Computed values

Calculations on TmO₂H₂Cl in P2₁/m, #11 with r²SCAN+rVV10 yield a phonon cutoff frequency of 3714 1/cm, a highest LO phonon frequency at Γ of 3714 1/cm, a DOS-weighted average phonon frequency ω_av of 748 1/cm, a Debye temperature θ_D from the average phonon frequency of 1435 K, a width of the widest forbidden frequency range between phonon bands of 2786 1/cm and a zero-point energy correction of 139.2 meV per atom.